First-principles data

Q: What does r2SCAN+rVV10 give for SnBi2 (No. 164)?
A: The magnetic moment is 0.00 μB/atom.

Task: estimate the r2SCAN+rVV10 result for ZrOSe (No. 198).
Answer: ρ_calc 6.25 g cm⁻³, energy relative to competing phases 15 meV/atom and atomization energy per atom 6.51 eV atom⁻¹

Task: estimate the r2SCAN+rVV10 result for Cs2NaCeCl6 (Fm-3m).
Answer: ρ_calc 3.34 g cm⁻³, energy relative to competing phases 1 meV/atom and atomization energy per atom 4.00 eV atom⁻¹

Q: What does PET-OMAD-S (machine-learned potential) give for hexagonal La2O3 (No. 164) (under an applied pressure of 6 GPa) (remark: doubtful: it relaxed to a cell whose proportions differ from the given one's by over 8%)?
A: The lowest zone-center optical phonon frequency (negative if imaginary) is 124.2 cm^-1.

Q: What does LAK give for TaW3 (No. 65)?
A: The formation energy per atom is -0.04 eV atom⁻¹.

Task: estimate the r2SCAN+U result for Ca3Fe2O5 (No. 1).
Answer: ρ_calc 4.20 g cm⁻³ and energy relative to competing phases 48 meV/atom

Task: estimate the r2SCAN+D4 result for LiCd2BrCl4 (No. 8).
Answer: lowest zone-center optical phonon frequency 46 cm^-1, highest zone-centre phonon wavenumber with the longitudinal-optical (LO) correction 311 cm^-1 and lowest principal value of static ε_r 6.31

Q: What does r2SCAN give for Ra2ScGaO5 (No. 187)?
A: The ρ_calc is 6.85 g cm⁻³, the energy relative to competing phases is 21 meV/atom and the atomization energy per atom is 5.60 eV atom⁻¹.

Q: What does WC give for YRu2Si2 (No. 139)?
A: The cell volume per atom is 16.4 Å^3/atom.

Q: What does r2SCAN give for Yb2O3 (No. 167)?
A: The magnetic moment is 0.40 μB/atom.

Task: estimate the r2SCAN+U result for Mn3O4(OH)4 (No. 160).
Answer: ρ_calc 3.71 g cm⁻³ and energy relative to competing phases 112 meV/atom

Task: estimate the PBEsol result for BGaP2 (No. 160).
Answer: ρ_calc 3.788 g cm⁻³, mean nearest-neighbour (NN) spacing 2.068 Å, unit cell dimension a 3.508 Å, lattice constant c 17.58 Å and B-site bond length averaged over the 4 nearest neighbours 2.073 Å

Task: estimate the r2SCAN result for Na11Lu5C2P2 (No. 164).
Answer: ρ_calc 3.43 g cm⁻³, energy relative to competing phases 48 meV/atom, atomization energy per atom 3.22 eV atom⁻¹ and total density of states (TDOS) at E_F 0.35 per eV per atom

Task: estimate the r2SCAN result for CoFeCr4S8 (F-43m).
Answer: ρ_calc 3.93 g cm⁻³ and atomization energy per atom 4.29 eV atom⁻¹

Q: What does LDA give for InAl2PAs2 (No. 119) (+0.75% (001) biaxial strain)?
A: The directional harmonic mean hole mass ⟨1/m_h*⟩⁻¹ is 0.202 mₑ, the elastic strain energy is 0.859 meV/atom and the half-trace of the in-plane stress tensor (compression negative) is 0.780 GPa.

Q: What does HSE06 give for KOH (Cmc21)?
A: The theoretical band gap E_g is 5.60 eV.

Q: What does r2SCAN give for SrSi2O5 (No. 31)?
A: The ρ_calc is 3.34 g cm⁻³, the energy relative to competing phases is 27 meV/atom and the atomization energy per atom is 6.32 eV atom⁻¹.

Task: estimate the PBEsol result for Si: the Si(001) surface with 2 Ge, 1 Sb and 1 Si added, structure 9fc887.
Answer: energy change from the start -1.57 eV

Task: estimate the r2SCAN result for Cu2Mg3O4Cl2 (No. 139).
Answer: ρ_calc 3.75 g cm⁻³, energy relative to competing phases 340 meV/atom and atomization energy per atom 4.07 eV atom⁻¹

Q: What does PBEsol give for LiMg3 (No. 225)?
A: The ρ_calc is 1.56 g cm⁻³ and the total density of states (TDOS) at E_F is 0.32 per eV per atom.

Task: estimate the PBEsol+DMFT at 600 K with a fixed double counting result for YTi3Fe6Co2 (No. 156) (double counting: fixed, kelvin: 600).
Answer: minimum of the magnetic-ion character at the VBM and at the CBM (DMFT, 0 if gapless or if the gap is set by a wide band) 0.0 %

Task: estimate the r2SCAN+rVV10 result for NbSbTe2 (No. 164).
Answer: ρ_calc 6.77 g cm⁻³, energy relative to competing phases 95 meV/atom, atomization energy per atom 3.98 eV atom⁻¹ and total density of states (TDOS) at E_F 0.43 per eV per atom

Q: What does PBE give for a (100)-oriented surface of PtPdSi2 (No. 31) (film 7.1 angstroms in thickness)?
A: The average DOS within approximately ±0.2 eV of the Fermi level is 0.383 states/eV per atom.

Task: estimate the PBE+D4 result for Zn4Se3O (No. 215).
Answer: theoretical smallest direct gap 0.277 eV

Q: What does PBEsol give for PdCu3N (No. 221)?
A: The thermal pressure coefficient at room temperature (PBEsol) is 6.02 MPa/K.

Task: estimate the r2SCAN result for Zr2Cu (I4/mmm).
Answer: 300 K resistivity of 8-nm-wide square nanowires calculated with the r²SCAN functional 49.4 μΩ·cm

Q: What does PBEsol give for Cd substituting for Al (site 1 of 4) in GaAl7N8 (Cmmm) (1 in 14)?
A: The unit cell dimension a is 5.808 Å, the length of lattice vector b is 8.266 Å, the lattice constant c is 5.826 Å, the mean dopant-site bond length (CN = 6) is 2.208 Å and the change in average atomic volume is 3.774 %.

Q: What does r2SCAN give for RbNbBr3 (No. 194)?
A: The site magnetic moment (max.) is 1.66 μ_B, the magnetisation μ_0M is 0.00 T and the E(lowest non-FM order) − E(FM) is -192 meV per magnetic atom.

Task: estimate the HSE03 result for ScInN2 (No. 166) (uniaxially strained by -2.25% along [0001]).
Answer: theoretical smallest direct gap 3.613 eV

Task: estimate the HSE06 result for Tl4Nb4O13 (No. 160).
Answer: ρ_calc 7.74 g cm⁻³

Task: estimate the GW (G0W0@PBE) result for InMgBiH6 (No. 156).
Answer: theoretical smallest direct gap 1.865 eV

Q: What does PBEsol give for a (010)-oriented surface of CsInTe3 (No. 14) (film 13.3 angstroms in thickness)?
A: The surface energy σ is 0.10 J/m2.